Q: What does DFT-PBE give for LiGdF4 (I41/a)?
A: The cell volume is 308.4 Å³ and the number of atoms in the cell is 24.

Task: estimate the DFT-PBEsol result for zincblende BAs.
Answer: cell volume (8 atoms) 108.8 Å³